Computed values

monolayer TeO<sub>2</sub> stacked on monolayer BiOI was studied in r²SCAN+rVV10 with HSE06 band edges, where its E<sub>c</sub>(TeO<sub>2</sub>) - E<sub>c</sub>(BiOI) equals 1.941 eV. Within r²SCAN+rVV10 with HSE06 band edges, monolayer WSi<sub>2</sub>N<sub>4</sub> stacked on monolayer PbBi<sub>2</sub>Te<sub>4</sub> is found to have an E<sub>c</sub>(WSi<sub>2</sub>N<sub>4</sub>) - E<sub>c</sub>(PbBi<sub>2</sub>Te<sub>4</sub>) of 1.98 eV. Within r²SCAN+rVV10 with HSE06 band edges, monolayer AlOCl stacked on monolayer GaSe is found to have an E<sub>c</sub>(AlOCl) - E<sub>c</sub>(GaSe) of 1.95 eV. Within r²SCAN+rVV10 with HSE06 band edges, WSi2N4 on MoSi2N4 is found to have an E<sub>c</sub>(WSi<sub>2</sub>N<sub>4</sub>) - E<sub>c</sub>(MoSi<sub>2</sub>N<sub>4</sub>) of 0.628 eV. Within r²SCAN+rVV10 with HSE06 band edges, monolayer HfS<sub>2</sub> stacked on monolayer MoSe<sub>2</sub> is found to have an E<sub>c</sub>(HfS<sub>2</sub>) - E<sub>c</sub>(MoSe<sub>2</sub>) of -1.02 eV. monolayer PtTeSe stacked on monolayer PtSe<sub>2</sub> was studied in r²SCAN+rVV10 with HSE06 band edges, where its E<sub>c</sub>(PtTeSe) - E<sub>c</sub>(PtSe<sub>2</sub>) equals -0.333 eV. monolayer AlOCl stacked on monolayer phosphorene was studied in r²SCAN+rVV10 with HSE06 band edges, where its E<sub>c</sub>(AlOCl) - E<sub>c</sub>(phosphorene) equals 2.43 eV. monolayer WTeS stacked on monolayer PdS<sub>2</sub> was studied in r²SCAN+rVV10 with HSE06 band edges, where its E<sub>c</sub>(WTeS) - E<sub>c</sub>(PdS<sub>2</sub>) equals -0.381 eV. Within r²SCAN+rVV10 with HSE06 band edges, MoSi2N4 on GaS is found to have an E<sub>c</sub>(MoSi<sub>2</sub>N<sub>4</sub>) - E<sub>c</sub>(GaS) of -0.059 eV.